First-principles data

We ran DFT (r2SCAN) on SrPtGe (Pnma) and found that its formation enthalpy is -0.85 eV/atom.
When Cr3MnZnB5 (Cmcm) is calculated with DFT (r2SCAN), the formation enthalpy is -0.29 eV/atom.